Formula  Symmetry  Case  Functional  Remark  Result
rhombohedral cobalt indium tin sulfide (Co3InSnS2)  No. 166  S-site As  r2SCAN with HSE06 band edges  -  E(0/1−) - E_VBM 0.01 eV; E_CBM - E(0/1−) 0.71 eV
akimotoite (magnesium metasilicate)  No. 148  Mg-site Li  HSE06 hybrid DFT  further charges may be stable  E(1+/0) - E_VBM 0.68 eV; E_CBM - E(1+/0) 7.45 eV; E(0/1−) - E_VBM 0.83 eV; E_CBM - E(0/1−) 7.31 eV
tetragonal AGS  -  Ga-site vacancy  HSE06 hybrid DFT  further charges may be stable  E(2−/3−) - E_VBM 1.33 eV; E_CBM - E(2−/3−) 0.95 eV
orthorhombic ordered Hg0.25Zn0.75Se  No. 31  Zn-site Al, Wyckoff position 2a (0, 0.83, 0.49)  HSE06 hybrid DFT  -  E(1+/0) - E_VBM 1.68 eV; E_CBM - E(1+/0) 0.01 eV
LiAlGe  F-43m  Al on Li's site  r2SCAN with HSE06 band edges  further charges may be stable  E(2+/1+) - E_VBM 0.37 eV; E_CBM - E(2+/1+) 0.05 eV; E(1+/0) - E_VBM 0.40 eV; E_CBM - E(1+/0) 0.01 eV
rhombohedral thallium dysprosium selenide (TlDySe2)  No. 166  Se-site vacancy  r2SCAN+rVV10 with HSE06 band edges  further charges may be stable; 4f levels left out  E(2+/1+) - E_VBM 0.48 eV; E_CBM - E(2+/1+) 1.22 eV; E(1+/0) - E_VBM 0.81 eV; E_CBM - E(1+/0) 0.89 eV
Ba2MgBi2  Cmc21  Te on Bi's site, site 4a at 0 0.44 0.79  r2SCAN+rVV10 with HSE06 band edges  further charges may be stable  E(1+/0) - E_VBM 0.94 eV; E_CBM - E(1+/0) 0.01 eV
cubic yttrium(III) carbonate  No. 199  O-site N, 24c lattice site at (0.0, 0.37, 0.27) in reduced coordinates  r2SCAN with HSE06 band edges  -  E(3+/2+) - E_VBM 0.23 eV; E_CBM - E(3+/2+) 7.50 eV; E(2+/1+) - E_VBM 1.61 eV; E_CBM - E(2+/1+) 6.11 eV; E(1+/0) - E_VBM 2.46 eV; E_CBM - E(1+/0) 5.27 eV
monoclinic HfO2  P21/c  C on O's site next to a vacancy of O  r2SCAN meta-GGA  C_O–v_O(+8) may not be converged; C_O–v_O(+6) may not be converged  E(8+/6+) - E_VBM 0.41 eV
trigonal strontium zinc antimonide (SrZn2Sb2)  No. 164  Sb-site vacancy  r2SCAN+rVV10 with HSE06 band edges  further charges may be stable  E(1+/0) - E_VBM 0.37 eV; E_CBM - E(1+/0) 0.01 eV
c-boron nitride  -  N interstitial  HSE06 hybrid DFT  -  E(1+/0) - E_VBM 1.29 eV; E_CBM - E(1+/0) 4.51 eV; E(0/1−) - E_VBM 3.34 eV; E_CBM - E(0/1−) 2.46 eV
cubic magnesia  No. 225  Pd at an interstitial site  DD-RSH-CAM  -  E(0/1−) - E_VBM 8.57 eV; E_CBM - E(0/1−) 0.00 eV
orthorhombic Cd4OS3  No. 31  Cd-site In, Wyckoff position 2a (0, 0.82, 0.45)  HSE06 hybrid DFT  -  E(1+/0) - E_VBM 1.75 eV; E_CBM - E(1+/0) 0.02 eV
α-As2Te3  C2/m  Zr on As's site, site 4i at 0.29 0 0.86  r2SCAN+rVV10 with HSE06 band edges  further charges may be stable  E(1+/1−) - E_VBM 0.73 eV; E_CBM - E(1+/1−) 0.03 eV
orthorhombic Sc2TeS2  No. 71  H at an interstitial site  DD-RSH-CAM  -  E(1+/1−) - E_VBM 1.43 eV; E_CBM - E(1+/1−) 0.33 eV
tetragonal cadmium beryllium telluride (CdBeTe2)  No. 122  Te-site vacancy  r2SCAN+rVV10 with HSE06 band edges  further charges may be stable  E(2+/0) - E_VBM 0.64 eV; E_CBM - E(2+/0) 2.10 eV; E(0/2−) - E_VBM 2.02 eV; E_CBM - E(0/2−) 0.71 eV